[r2SCAN+U] GeV2O6 in P-1, No. 2, (01-1)-oriented surface: E_ads(H) on an anion = -0.76 eV